DFT results

A dilute P solute in LaMnSi2 (space group Cmcm) was studied in r2SCAN (remark: it replaces Si; with a chemical potential of -0.33 eV for the replaced atom), where its heat of solution from its element equals -1.04 eV. Within r2SCAN, dilute zirconium on the ruthenium site in Ru2B3 (space group P63/mmc) (remark: with a chemical potential of -0.76 eV for the replaced atom) is found to have a heat of solution from its element of 0.65 eV. A single palladium impurity atom in metallic silver (Ag) (space group Fm-3m) was studied in r2SCAN (remark: it replaces Ag), where its heat of solution from its element equals -0.29 eV, its heat of solution at saturation equals 0.02 eV, its change of volume equals -3.0 Å³ per solute atom and its strongest binding with a neighbouring vacancy equals -0.06 eV. Within r2SCAN, a single sulfur impurity atom in Nb3Cr3N (space group Fd-3m) (remark: it replaces Cr; with a chemical potential of 0.0 eV for the replaced atom) is found to have a heat of solution from its element of -1.25 eV. Within r2SCAN, a single iridium impurity atom in Nb5Te4 (space group I4/m) (remark: it replaces Nb; with a chemical potential of 0.0 eV for the replaced atom) is found to have a heat of solution from its element of 0.33 eV. A dilute Sn solute in Tm6Cu16Al7 (space group Fm-3m) was studied in r2SCAN (remark: it replaces Al; with a chemical potential of -0.89 eV for the replaced atom), where its heat of solution from its element equals -0.57 eV. A dilute Si solute in Ti2AlC MAX phase (space group P63/mmc) was studied in r2SCAN (remark: it replaces Al; with a chemical potential of -0.83 eV for the replaced atom), where its heat of solution from its element equals -1.07 eV. A single iridium impurity atom in hexagonal magnesium diboride was studied in r2SCAN (remark: it replaces Mg; with a chemical potential of -0.22 eV for the replaced atom), where its heat of solution from its element equals -0.58 eV.